DFT (r2SCAN) predicts that the barium platinum silicide BaPtSi₃ (space group No. 107) has an interband ε2 (3 eV) of 15 and an interband ε2 (5 eV) of 8.3.
DFT (r2SCAN) predicts that BaZnGa₂Sn intermetallic (space group No. 44) has an interband ε2 (3 eV) of 17 and an interband ε2 (5 eV) of 5.4.